{"formula": "Re2C", "sg": "P63/mmc, #194", "xc": "r2SCAN", "shear elastic modulus [GPa]": 282, "elastic modulus (E) [GPa]": 693}
{"formula": "Zr6Hg2C5", "sg": "R-3m, #166", "xc": "r2SCAN", "shear elastic modulus [GPa]": 85, "elastic modulus (E) [GPa]": 217}
{"formula": "Sr2RhPt3Si4", "sg": "P-4m2, #115", "xc": "r2SCAN", "shear elastic modulus [GPa]": 49.8, "elastic modulus (E) [GPa]": 132, "transverse contraction ratio": 0.32, "calculated density [g/cm^3]": 9.00, "bulk modulus (K) [GPa]": 124, "universal anisotropy index A^U": 1.1}
{"formula": "HfV2N3", "sg": "P2/c, #13", "xc": "r2SCAN", "shear elastic modulus [GPa]": 170, "elastic modulus (E) [GPa]": 410}
{"formula": "La4Os", "sg": "I41/amd", "xc": "LDA", "shear elastic modulus [GPa]": 16, "elastic modulus (E) [GPa]": 42}
{"formula": "CaIn2Sn", "sg": "P4/mmm, #123", "xc": "r2SCAN", "shear elastic modulus [GPa]": 17.1, "elastic modulus (E) [GPa]": 45.5, "transverse contraction ratio": 0.33, "calculated density [g/cm^3]": 6.19, "bulk modulus (K) [GPa]": 45.0, "universal anisotropy index A^U": 0.12}
{"formula": "FeCoSi", "sg": "C2/m, #12", "xc": "r2SCAN", "shear elastic modulus [GPa]": 100}
{"formula": "Rb2CuTaSe4", "sg": "Fddd, #70", "xc": "r2SCAN", "shear elastic modulus [GPa]": 9, "elastic modulus (E) [GPa]": 23}
{"formula": "AsS5Br", "sg": "P1, #1", "xc": "r2SCAN+rVV10", "shear elastic modulus [GPa]": 6, "elastic modulus (E) [GPa]": 15}
{"formula": "Y2SiS5", "sg": "P21/c, #14", "xc": "r2SCAN", "shear elastic modulus [GPa]": 32.2, "elastic modulus (E) [GPa]": 83.6, "transverse contraction ratio": 0.30, "calculated density [g/cm^3]": 3.60, "bulk modulus (K) [GPa]": 68.9, "universal anisotropy index A^U": 0.55}
{"formula": "CePt8", "sg": "P-31m", "xc": "r2SCAN", "shear elastic modulus [GPa]": 51, "elastic modulus (E) [GPa]": 143}
{"formula": "Sr3MgGa", "sg": "Cmcm, #63", "xc": "r2SCAN", "shear elastic modulus [GPa]": 14.4, "elastic modulus (E) [GPa]": 35.1, "transverse contraction ratio": 0.22, "calculated density [g/cm^3]": 3.22, "bulk modulus (K) [GPa]": 20.5, "universal anisotropy index A^U": 0.32}
{"formula": "Mg6InGa", "sg": "C2/m", "xc": "r2SCAN", "shear elastic modulus [GPa]": 22.0, "elastic modulus (E) [GPa]": 56.8, "transverse contraction ratio": 0.29, "calculated density [g/cm^3]": 3.22, "bulk modulus (K) [GPa]": 45.3, "universal anisotropy index A^U": 0.11}
{"formula": "CaAl2(PO4)2F2", "sg": "C2", "xc": "r2SCAN+U", "shear elastic modulus [GPa]": 61, "elastic modulus (E) [GPa]": 155}
{"formula": "HfTi2N3", "sg": "Immm, #71", "xc": "PBEsol", "shear elastic modulus [GPa]": 180, "elastic modulus (E) [GPa]": 446}
{"formula": "WZn7", "sg": "Fm-3m", "xc": "r2SCAN", "shear elastic modulus [GPa]": 57.2, "elastic modulus (E) [GPa]": 149, "transverse contraction ratio": 0.30, "calculated density [g/cm^3]": 9.34, "bulk modulus (K) [GPa]": 124, "universal anisotropy index A^U": 0.84}
{"formula": "FeIrPt6", "sg": "I4/mmm", "xc": "r2SCAN", "shear elastic modulus [GPa]": 106, "elastic modulus (E) [GPa]": 282, "transverse contraction ratio": 0.33, "calculated density [g/cm^3]": 19.9, "bulk modulus (K) [GPa]": 269, "universal anisotropy index A^U": 0.31}
{"formula": "vanadium diphosphide (VP2)", "sg": "I4/mcm, #140", "xc": "r2SCAN", "shear elastic modulus [GPa]": 97, "elastic modulus (E) [GPa]": 236}
{"formula": "Ca2YIn", "sg": "P4mm", "xc": "r2SCAN", "shear elastic modulus [GPa]": 17.6, "elastic modulus (E) [GPa]": 43.9, "transverse contraction ratio": 0.25, "calculated density [g/cm^3]": 3.47, "bulk modulus (K) [GPa]": 29.1, "universal anisotropy index A^U": 2.2}
{"formula": "Mg8RuSn2", "sg": "Immm", "xc": "r2SCAN", "shear elastic modulus [GPa]": 24.8, "elastic modulus (E) [GPa]": 63.6, "transverse contraction ratio": 0.28, "calculated density [g/cm^3]": 3.79, "bulk modulus (K) [GPa]": 48.3}
{"formula": "Ti2Mn", "sg": "I4/mmm, #139", "xc": "r2SCAN", "shear elastic modulus [GPa]": 39}
{"formula": "rhombohedral Mn5Al8", "xc": "r2SCAN", "shear elastic modulus [GPa]": 62.2, "elastic modulus (E) [GPa]": 151, "transverse contraction ratio": 0.21, "calculated density [g/cm^3]": 4.33, "bulk modulus (K) [GPa]": 86.9, "universal anisotropy index A^U": 0.02}
{"formula": "CaCO3", "sg": "P21/c", "xc": "PBEsol", "shear elastic modulus [GPa]": 51, "elastic modulus (E) [GPa]": 132, "experiment": "CaCO3 (calcite, R-3c): shear modulus = 30.6 GPa, Young's modulus = 84 GPa (polycrystal, quasi-isotropic average)"}
{"formula": "Mg2VO3", "sg": "P-3m1", "xc": "r2SCAN+U+rVV10", "shear elastic modulus [GPa]": 128, "elastic modulus (E) [GPa]": 309}